According to LDA, Hf2ZrS3Se3 (R3, rhombohedral) has a volume of the unit cell (hexagonal axes) of 588.0 Å³, a number of atoms in the cell of 27 and a volume per atom of 21.78 Å³.

At the PBE+U level, Pr2VFeO6 (P21/c, monoclinic) shows a volume of the unit cell (Z = 2) of 248.4 Å³.

At the PET-MAD-S 1.6 (machine-learned potential) level, HfTiSi2 (Amm2, orthorhombic) shows a volume of the unit cell of 127.5 Å³ and a number of formula units Z of 2.

According to HSEsol, Rb3Sb2Br9 (P-3m1, trigonal) has a volume of the unit cell (Z = 1) of 503.6 Å³ and a volume per atom of 35.97 Å³.

According to r2SCAN, Ta3ZrTi2N6 (P4/mmm) has a volume of the unit cell of 126.2 Å³ and a number of formula units Z of 1.

At the HSE06 level, SrTe3 (P-421m) shows a volume of the unit cell of 265.3 Å³ and a number of formula units Z of 2.

At the r2SCAN level, HgZn2S3 (Fdd2, orthorhombic) shows a volume of the unit cell of 2060 Å³, a number of atoms in the cell of 96 and a volume per atom of 21.46 Å³.

At the LAK level, CaSiN2 (Pbca, orthorhombic) shows a volume of the unit cell of 779.5 Å³ and a number of atoms in the cell of 64.

At the r2SCAN+rVV10 level, Hg7Cd8AuTe8Se8 (P1, triclinic) shows a volume of the unit cell of 999.0 Å³ and a number of formula units Z of 1.

According to PET-OMAD-S (machine-learned potential), TaW2 (Fmmm, orthorhombic) has a volume of the unit cell of 195.2 Å³, a number of atoms in the cell of 12 and a volume per atom of 16.26 Å³.

According to r2SCAN+D3(BJ), HfNbSnS6 (P312) has a volume of the unit cell of 197.8 Å³ and a number of atoms in the cell of 9.

At the r2SCAN+rVV10 level, Y2Cu2O2(OH)SeS (R-3m, rhombohedral) shows a volume of the unit cell (hexagonal axes, Z = 6) of 883.2 Å³.